| Compound | Space group | Case | Functional | Remark | Result |
|---|---|---|---|---|---|
| Ta4MnRu3 | Pmmm, orthorhombic | - | r²SCAN | - | magnetization M 0.00 μ_B/atom |
| Fr4CuSi2O7 | P-1 | - | HSE06 | - | calculated energy band gap 3.71 eV |
| BaPtTeO6 | P312 | at 300 K | r²SCAN | - | 50% quantile of the κ_L-weighted phonon frequency distribution 67 cm^-1; 90% quantile of the κ_L-weighted phonon frequency distribution 176 cm^-1 |
| Zr2ON2 | P1, triclinic | - | r²SCAN | - | m*_DOS (electrons) 0.72 m_e; effective density of states at the conduction band edge at 300 K 1.5e+19 cm^-3; splitting between the lowest and second-lowest conduction bands 0.65 eV; hole effective mass 2.7 m_e; density of states effective mass of holes 4.4 m_e; effective DOS N_v (T = 300 K) 2.3e+20 cm^-3 |
| Sr2CaTi3O9 | P4/mmm | - | r2SCAN shifted to the HSE06 gap | - | long-wavelength refractive index 2.22; high-frequency dielectric constant ε_∞ 4.94; refractive index n (λ = 589 nm) 2.31; birefringence in the long-wavelength limit 0.002; double refraction for 589 nm light 0.002; Abbe number V_d 19 |
| Cd3Hg2S3Te2 | I-4m2, tetragonal | - | r²SCAN | - | bulk modulus 51 GPa |
| Zr5MnBi3 | P-62m, hexagonal | - | r²SCAN | - | number of electrons in occupied 4d states per Zr atom 3.3; centroid of the occupied Zr 4d PDOS (E_F = 0) -1.85 eV; number of electrons in occupied 3d states per Mn atom 5.6; centroid of the occupied Mn 3d PDOS (E_F = 0) -2.75 eV; number of electrons in occupied 6s states per Bi atom 1.6; centroid of the occupied Bi 6s PDOS (E_F = 0) -11.82 eV |
| CrMnAlB2 | Amm2, orthorhombic | - | r²SCAN | - | magnetization M 0.00 μ_B/atom |
| MgInAl2 | P4mm | - | r²SCAN | - | product of resistivity and electron mean free path along the least favourable axis 9.20 ×10⁻¹⁶ Ω m² |
| Mg5Si3 | P4/ncc, tetragonal | - | r²SCAN | - | real part of the relative permittivity at 633 nm 10; imaginary part of the dielectric function at 633 nm 29 |
| BaHo2PdO5 | P4/mbm | (100) surface, ending in Ho over 2 O, from the bulk band edges | HSE06 | 4f levels left out | surface electron affinity χ -0.10 eV |
| ZrTa5Mo6 | Immm, orthorhombic | - | r²SCAN | - | stiffness coefficient c44 46.9 GPa; stiffness coefficient c55 93.3 GPa; stiffness coefficient c66 47.2 GPa |
| CrRh7 | Fm-3m, cubic | - | r²SCAN | metallic, and in good metals electrons carry most of the heat | Pugh's ratio B/G 1.67; longitudinal wave velocity 6.29 km s⁻¹; transverse wave speed c_T 3.63 km s⁻¹; v_m 4.03 km s⁻¹; θ_Debye 502 K; minimum lattice thermal conductivity 1.3 W/mK |
| amorphous Si41Se59 | - | - | r2SCAN+rVV10 | a learned potential made the glass | specific mass 3.25 g/cm3 |
| CaLa4Bi5 | Immm | - | r2SCAN+rVV10 | - | orbital-resolved DOS at E_F for Ca 3d (eV⁻¹ per Ca atom) 0.19; orbital-resolved DOS at E_F for La 5d (eV⁻¹ per La atom) 0.19; orbital-resolved DOS at E_F for La 4f (eV⁻¹ per La atom) 0.094; orbital-resolved DOS at E_F for Bi 6s (eV⁻¹ per Bi atom) 0.002; orbital-resolved DOS at E_F for Bi 6p (eV⁻¹ per Bi atom) 0.61 |
| BaNiF5 | Immm, orthorhombic | - | r2SCAN+U | - | magnetic transition temperature from mean-field theory (MFT) 212 K; asymptotic Curie temperature -218 K |
| ordered In0.25Al0.75Sb | P-43m, cubic | V_Sb defect | r2SCAN+rVV10 with HSE06 band edges | further charges may be stable | no. of unpaired electrons for defect charge +1 0.00; no. of unpaired electrons for defect charge -1 0.00; no. of unpaired electrons for defect charge -2 1; no. of unpaired electrons for defect charge -3 0.00 |
| BaO(100)/ZnSe(100), coincidence cell 2 | - | - | r2SCAN+rVV10 | - | W_sep 1.12 J/m2; minimum distance across the interface d_min 1.93 angstrom; interface dipole Δ -2.48 eV |
| Ge2BiSbS6 | Cm, monoclinic | - | PET-MAD-S 1.6 (machine-learned potential) | - | volume per atom 23.4 Å^3/atom |
| Co7Al3 | C2/m, monoclinic | (3 1 -2)-oriented surface | r²SCAN | - | electron work function 4.85 eV |
| LuAu3 | Pmmn, orthorhombic | - | r²SCAN | - | unscreened plasma energy of the conduction electrons 5.42 eV; lowest unscreened intraband plasma energy over electric-field directions 4.81 eV; energy of the lowest-lying plasmon 12.73 eV; localised surface plasmon Q factor (−ε_1/ε_2) for 633 nm light 0.57; percentage of solar radiation absorbed by an opaque slab 35 %; T_vis of a 10 nm film 33 % |
| rock-salt LaS | Fm-3m | - | r2SCANh | - | long-wavelength transverse optical (TO) phonon frequency 262 cm^-1 |
| LaPt2Ga2 | P4/nmm, tetragonal | - | r²SCAN | - | interband imaginary permittivity ε″ at 3 eV 7.9; interband imaginary permittivity ε″ at 5 eV 7.7 |
| V3OF5 | C2/m, monoclinic | - | r2SCAN+U | - | √⟨u²⟩ per Cartesian component for V at 0 K 0.040 angstrom; √⟨u²⟩ per Cartesian component for O at 0 K 0.057 angstrom; √⟨u²⟩ per Cartesian component for F at 0 K 0.061 angstrom |
| BaAgIn2 | Cmcm, orthorhombic | - | r²SCAN | - | stiffness coefficient c11 69.5 GPa; stiffness coefficient c12 29.4 GPa; stiffness coefficient c13 37.3 GPa; stiffness coefficient c22 53.9 GPa; stiffness coefficient c23 19.9 GPa; stiffness coefficient c33 63.6 GPa |
| Be3N2 | - | (10-10)-oriented slab, thickness ~7 Å, Mn replacing the outermost Be atoms | HSE06 | - | maximum site-projected spin moment 3.758 μB |
| NbO2I | Pnma, orthorhombic | - | r2SCAN+rVV10 | - | E_f -2.23 eV atom⁻¹ |
| C10H4Fe2O7S | P-1, triclinic | - | r2SCAN+rVV10 | - | m*_DOS (electrons) 10 m_e; effective density of states at the conduction band edge at 300 K 7.9e+20 cm^-3; splitting between the lowest and second-lowest conduction bands 0.00 eV; hole effective mass 45 m_e; density of states effective mass of holes 16 m_e; effective DOS N_v (T = 300 K) 1.6e+21 cm^-3 |
| CuMnAs(110)/Ni3B(001) | - | - | r2SCAN+rVV10 | - | W_sep 2.88 J/m2; minimum distance across the interface d_min 2.22 angstrom; contact potential -0.99 eV |
| Zr2Pd2GaBi | I-42d, tetragonal | (1 1 0)-oriented surface, terminated by Zr2Pd2GaBi over Zr2Pd2GaBi | r²SCAN | - | outward relaxation of surface Pd atoms relative to the slab center -0.14 angstrom; outward relaxation of surface Ga atoms relative to the slab center -0.32 angstrom; outward relaxation of surface Bi atoms relative to the slab center 0.30 angstrom |
| SbSBr | Pnma, orthorhombic | p-type conduction | r2SCAN + SOC | - | S at carrier concentration 1e+18 cm⁻³ and T = 600 K 712 μV K⁻¹; S at carrier concentration 1e+19 cm⁻³ and T = 600 K 514 μV K⁻¹; S at carrier concentration 1e+20 cm⁻³ and T = 600 K 322 μV K⁻¹; S at carrier concentration 1e+21 cm⁻³ and T = 600 K 161 μV K⁻¹ |
| Li5AgS3 | C2/c, monoclinic | - | r2SCAN shifted to the HSE06 gap | - | long-wavelength refractive index 2.10; high-frequency dielectric constant ε_∞ 4.39; refractive index n (λ = 589 nm) 2.18; birefringence in the long-wavelength limit 0.019; double refraction for 589 nm light 0.035; Abbe number V_d 18 |